## Ba2SbI (R-3m)
r2SCAN+rVV10 results
cell volume (hexagonal axes): 542.3 Å³
number of formula units Z: 3

## Pt2NiAgAl8 (P2/m)
MACE-MPA-0 (machine-learned potential) results
volume of the unit cell: 177.7 Å³
number of atoms in the cell: 12

## Hf2Mo2CN3 (P3m1)
MACE-MPA-0 (machine-learned potential) results
unit cell volume (8 atoms): 90.70 Å³

## Sr2Pt2In3Sn (Cm)
r²SCAN results
cell volume (16 atoms): 394.2 Å³

## ZrCo6Si2Ge4 (P-6m2)
WC results
cell volume V: 162.9 Å³
number of atoms in the cell: 13

## ZrTiC (Imma)
r²SCAN results
cell volume V (24 atoms): 369.6 Å³

## Li4Fe4PAs3 (Amm2)
MACE-MPA-0 (machine-learned potential) results
unit cell volume (24 atoms): 339.8 Å³

## BaPt2In2 (I4/mmm)
r²SCAN results
unit cell volume (Z = 2): 242.8 Å³

## Na2TlYBr6 (R3)
r2SCAN+rVV10 results
unit cell volume (hexagonal axes, 30 atoms): 968.1 Å³
volume per atom: 32.27 Å³

## Sr3Ti2HfO9 (P-3m1)
r²SCAN results
unit cell volume: 188.6 Å³
number of formula units Z: 1

## CaCoGe2 (Cmcm)
r²SCAN results
volume of the conventional unit cell: 290.1 Å³
number of atoms in the cell: 16
volume per atom: 18.13 Å³

## AlPO4 (I-4)
PET-MAD-S 1.6 (machine-learned potential) results
unit-cell volume: 185.4 Å³
number of formula units Z: 2

## hexagonal ZrP (P63/mmc)
LDA results
volume of the unit cell (Z = 4): 143.1 Å³
volume per atom: 17.88 Å³

## Cs2NaAlP2 (Ibam)
vdW-DF3-opt2 results
conventional cell volume: 677.3 Å³
number of atoms in the cell: 24

## Si5P3H3 (P63)
r²SCAN results
volume of the unit cell (22 atoms): 468.8 Å³

## FePtPdNi (R3m)
r²SCAN results
unit cell volume (hexagonal axes, 12 atoms): 162.0 Å³

## AgZn6InTe8 (P-42m)
r2SCAN+rVV10 results
cell volume V: 469.8 Å³
number of formula units Z: 1
volume per atom: 29.36 Å³

## LuCdGe (P6_3mc)
PW91 results
unit cell volume: 129.3 Å³
number of atoms in the cell: 6

## ZrTi2N3 (Immm)
r²SCAN results
volume of the conventional unit cell (12 atoms): 125.0 Å³

## TeO2 (Pbcn)
PBE results
cell volume V: 206.3 Å³
number of atoms in the cell: 12
volume per atom: 17.19 Å³

## Mn2CoAl (F-43m)
MACE-MPA-0 (machine-learned potential) results
volume of the unit cell: 187.3 Å³
number of atoms in the cell: 16

## LiNbO3-type ZnGeO3 (R3c)
r2SCAN+rVV10 results
unit cell volume (hexagonal axes, Z = 6): 282.3 Å³

## Ba4AgTa3O12 (Im-3m)
r²SCAN results
cell volume (Z = 2): 583.2 Å³
volume per atom: 14.58 Å³

## Zr2TiV3N8 (Cm)
PBEsol results
cell volume (28 atoms): 270.4 Å³

## CaB2O4 (Cccm)
MACE-MPA-0 (machine-learned potential) results
conventional cell volume (28 atoms): 280.6 Å³

## La2Ag3Cu3Al4 (Amm2)
MACE-MPA-0 (machine-learned potential) results
cell volume (24 atoms): 454.9 Å³
volume per atom: 18.96 Å³

## Co2CuAl4 (R-3m)
optPBE-vdW results
unit cell volume (hexagonal axes, Z = 3): 281.7 Å³

## RbB5C (P4mm)
r²SCAN results
volume of the conventional unit cell (Z = 1): 72.73 Å³

## Li5Pd (P-62m)
HISS+SOC results
conventional cell volume: 99.66 Å³
number of formula units Z: 1

## LiCa4AuSi2 (I4/mcm)
r²SCAN results
conventional cell volume: 757.8 Å³
number of formula units Z: 4

## In2Ga2AlAs3P2 (Cm)
r²SCAN results
unit cell volume (20 atoms): 477.0 Å³

## HfSn3O8 (Pmmm)
PBEsol results
unit cell volume: 147.1 Å³
number of atoms in the cell: 12